Calculations on K₂ZrWSe₆ (P4/mmm) with PET-MAD-S 1.6 (machine-learned potential) yield a unit cell volume of 268.6 Å³ and a number of formula units Z of 1.
With HSE, we obtain for YNi₃Zn₂ (P6/mmm) a conventional cell volume of 87.98 Å³, a number of atoms in the cell of 6 and a volume per atom of 14.66 Å³.
Calculations on Ba₂CoOsO₆ (C2/m) with r²SCAN yield a volume of the conventional unit cell of 538.4 Å³, a number of atoms in the cell of 40 and a volume per atom of 13.46 Å³.
Calculations on NaCu2Se2 (Amm2) with r²SCAN+rVV10 yield a unit cell volume of 195.5 Å³ and a number of atoms in the cell of 10.
With r²SCAN, we obtain for BeAu2GeO4 (I-4) a cell volume of 192.1 Å³ and a number of formula units Z of 2.
With r²SCAN, we obtain for ScC (P6̄2m) a volume of the conventional unit cell of 148.9 Å³ and a number of atoms in the cell of 12.
With r²SCAN+U, we obtain for Pb2MnTeO6 (R3) a unit-cell volume (hexagonal axes, 30 atoms) of 402.6 Å³ and a volume per atom of 13.42 Å³.
Calculations on La2PdIrO6 (Ima2) with r²SCAN yield a conventional cell volume (40 atoms) of 567.2 Å³.
Calculations on AgCuBi₂O₂Se₂ (P4̄m2) with HSE yield a conventional cell volume of 145.3 Å³ and a number of formula units Z of 1.
With DFT-LDA, we obtain for Rb₃ScF₆ (Fm3̄m) a unit cell volume of 733.6 Å³, a number of formula units Z of 4 and a volume per atom of 18.34 Å³.
With r²SCAN, we obtain for Hg4CdS5 (I-4m2) a unit cell volume (20 atoms) of 518.2 Å³.
With HISS+SOC, we obtain for CaRu2GeP (I4mm) a unit cell volume of 166.3 Å³ and a number of atoms in the cell of 10.
With r²SCAN, we obtain for NdNiSn₂ (Cmcm) a cell volume V (Z = 4) of 356.5 Å³.
With r²SCAN+U, we obtain for Ru-1212 (Sr₂EuCu₂RuO₈) (P4/mmm) a unit cell volume (14 atoms) of 171.6 Å³ and a volume per atom of 12.26 Å³.
With r²SCAN, we obtain for LaCeNi₂O₆ (R32) a cell volume (hexagonal axes) of 331.6 Å³, a number of formula units Z of 3 and a volume per atom of 11.05 Å³.
With r²SCAN, we obtain for Cd₂Zn₄STe₅ (Cm) a cell volume V of 696.8 Å³, a number of formula units Z of 2 and a volume per atom of 29.03 Å³.
Calculations on BiGa2AlS6 (C2/c) with r²SCAN yield a unit-cell volume (40 atoms) of 936.8 Å³ and a volume per atom of 23.42 Å³.
With GGA-PBEsol, we obtain for Ir₅InAl₄ (P4/mmm) a cell volume V (10 atoms) of 140.3 Å³.
Calculations on Mg₂HgSe₃ (Cc) with r²SCAN+rVV10 yield a volume of the unit cell (24 atoms) of 646.6 Å³.
Calculations on Zn3BeO4 (I-42m) with r²SCAN yield a volume of the conventional unit cell (16 atoms) of 165.6 Å³.
With GGA-PBEsol, we obtain for InGa₂BSb₃P (Cm) a conventional cell volume of 398.1 Å³ and a number of atoms in the cell of 16.
With r²SCAN+rVV10, we obtain for BaCuBi (P6₃/mmc) a unit-cell volume of 181.5 Å³ and a number of atoms in the cell of 6.
With GGA-PBEsol, we obtain for Sn3TeSe3S2 (R3) a unit cell volume (hexagonal axes, Z = 3) of 701.9 Å³.
Calculations on Sr₂CrN₃ (P1̄) with HSE yield a unit cell volume (Z = 2) of 185.3 Å³ and a volume per atom of 15.44 Å³.
Calculations on LaCuO3 (Ama2) with r²SCAN+rVV10 yield a unit cell volume of 274.9 Å³, a number of atoms in the cell of 20 and a volume per atom of 13.75 Å³.
With GGA-PBEsol, we obtain for Sr₂CaIn₂As₄ (C2/m) a unit cell volume of 475.1 Å³ and a number of atoms in the cell of 18.
Calculations on Yb₃Ni (Pnma) with r²SCAN yield a volume of the conventional unit cell (16 atoms) of 416.6 Å³.
With PET-OMat-S (machine-learned potential), we obtain for Li₂GaVO₄ (C2/m) a cell volume (Z = 2) of 149.8 Å³.
Calculations on Rb₄HfSe₄ (I4̄2m) with HSE yield a cell volume V of 919.5 Å³ and a number of atoms in the cell of 18.
With PET-OMAD-S (machine-learned potential), we obtain for YScGaN₃ (I4mm) a cell volume (12 atoms) of 144.0 Å³.
With r²SCAN+rVV10, we obtain for TlCeMgS₃ (Pnma) a cell volume V of 592.1 Å³ and a number of atoms in the cell of 24.
Calculations on NaCrAs (Pnma) with r²SCAN+rVV10 yield a conventional cell volume of 234.4 Å³ and a number of atoms in the cell of 12.